* ReTl$_2$F$_6$ (P$\bar{3}$m1, trigonal): DFT-r2SCAN absolute local spin moment on Re including SOC 1.44 μB
* barium nickelate (P63mc), uniaxial strain ε = +0.8% along [1-100]: HISS+SOC calculated energy band gap 3.70 eV
* Al$_5$N$_2$P$_2$Sb (R3m, rhombohedral): DFT-HSE06 average volume per atom 17.3 Å^3/atom
* Sr3AlP3 (Cmce), Sm on Sr's site, site 8f at 0 0.17 0.15: DFT-HSE06 (remark: 4f levels left out) (1+/0) defect level above the top of the valence band 1.76 eV, (1+/0) defect level below the bottom of the conduction band 0.03 eV
* Zn$_4$B$_6$O$_{13}$ (I$\bar{4}$3m, cubic): DFT-HSE06 calculated energy band gap 5.48 eV [experiment: band gap 5.8 eV]
* AuInAl (P4/nmm): DFT-r2SCAN modulus of elasticity in shear 33 GPa, Young's modulus 87 GPa
* La2Ru2Zn (Immm): DFT-r2SCAN unit cell dimension a 4.232 angstrom, unit-cell edge length b 5.982 angstrom, unit-cell parameter c 8.444 angstrom, ρ$_{calc}$ 8.471 g cm⁻³, mean NN distance 2.735 angstrom
* YSH (P63/mmc): WC calculated smallest valence-to-conduction band gap at the same k-point 1.865 eV
* Ti3O3N2 (Cmcm), at 300 K: DFT-r2SCAN wavenumber below which vibrational modes carry 50% of the heat current 79 cm⁻¹, wavenumber below which vibrational modes carry 90% of the heat current 252 cm⁻¹
* ZrTlNaF$_6$ (P$\bar{3}$1c, trigonal): DFT-r2SCAN calculated minimum vertical band gap in the presence of SOC 5.67 eV
* Cu$_2$Ni$_3$Ge (Cmmm, orthorhombic): DFT-r2SCAN bare conduction-electron plasma energy E$_p$ 5.03 eV, lowest unscreened intraband plasma energy over electric-field directions 3.82 eV, lowest plasmon excitation energy 16.93 eV, −ε$_1$/ε$_2$ at 633 nm 0.40, percentage of solar radiation absorbed by an opaque slab 36 %, visible light transmittance of a 10 nm film 25 %
* K2AuH (Cmcm): DFT-HSE06 calculated energy band gap 0.61 eV